DFT-r2SCAN predicts that Co4PdGa2Al3 (P4/mmm) has a magnetic moment of 0.00 μB per formula unit.
DFT-PBE predicts that W2MnB2 (P4/mbm, no. 127) (remark: other calculations of this phase find no net moment) has a magnetic moment of 1.95 μB/formula unit.
r2SCAN+rVV10 gives Na3LaBi2Se6 (C2/m) a net moment per formula unit of 0.00 μB.
DFT-r2SCAN predicts that SrFe2As2 (I4/mmm) has a net moment of 0.00 μB per formula unit.
BEEF-vdW predicts that FeRuCo4Ga8 (P4/mmm, no. 123) (remark: another spin order may be lower) has a magnetic moment per formula unit of 0.66 μB.
DFT (LDA) predicts that NaRhF6 (Fm-3m) (remark: another spin order may be lower) has a net magnetic moment of 2.0 μB/formula unit.
HSE12s gives CoPt2Cu3 (Pmmm, no. 47) (remark: another spin order may be lower) a total spin moment of 2.79 μB/formula unit.
DFT-PBE predicts that Co2S (Fm-3m, no. 225) has a magnetic moment of 0.26 μB/formula unit.
DFT-HSE06 gives LaNd2SnO (P4/mmm, no. 123) (remark: another spin order may be lower) a magnetic moment per formula unit of 7.78 μB.
r2SCAN+rVV10 predicts that CaMg2Mn6P6 (R-3) has a net moment per formula unit of 0.00 μB.
DFT-r2SCAN gives MgTiVN3 (P63mc, no. 186) a total spin moment per formula unit of 0.00 μB.
HSE06+D3 predicts that ruarsite (RuAsS) (P21/c) has a magnetic moment of 0.00 μB/formula unit.
DFT-r2SCAN predicts that CoPtF6 (R-3) has a magnetic moment per formula unit of 3.00 μB.
DFT-r2SCAN gives LaLuTa2O8 (C2, no. 5) a magnetic moment of 0.00 μB/formula unit.
DFT-r2SCAN predicts that Y2FeCo3Si4 (P-4m2, no. 115) has a total spin moment of 0.00 μB per formula unit.
DFT-PBEsol predicts that C15 YFe2 has a total spin moment of 2.84 μB per formula unit.
r2SCAN+rVV10 predicts that BiAsO4 (I41/amd, no. 141) has a total spin moment of 0.00 μB per formula unit.
DFT-PBEsol gives CuNiO2 (C2/c, no. 15) (remark: other calculations of this phase find no net moment) a magnetic moment of 0.92 μB/formula unit.
DFT (LDA) gives CrRu3Al2 (Cmmm, no. 65) a net moment of 0.00 μB per formula unit.
DFT-r2SCAN gives VPd2Au6 (C2/m, no. 12) a magnetic moment per formula unit of 0.00 μB.
DFT-HSE06 gives Nb2Co3Zn2 (R-3m) (remark: another spin order may be lower) a net magnetic moment of 1.07 μB/formula unit.
DFT-r2SCAN gives Na3PdAs3 (Pnma, no. 62) a magnetic moment of 0.00 μB/formula unit.
r2SCAN+rVV10 gives LiCdBi (F-43m) a total spin moment per formula unit of 0.00 μB.
r2SCAN+rVV10 predicts that TlInSe2 (I-42d, no. 122) has a magnetic moment per formula unit of 0.00 μB.